Calculated properties

DFT-r2SCAN predicts that ZnBeSe2 in Pmn21 (at 600 K) has a median free path ℓ of the phonons that carry heat of 54 nm, a median group velocity vg of the heat carriers of 2.4 km/s and a median phonon lifetime (heat-carrying modes) of 21 ps.
vdW-DF gives Ca2ZrO4 in I4/mmm, No. 139 a ΔEf of -3.5 eV atom⁻¹.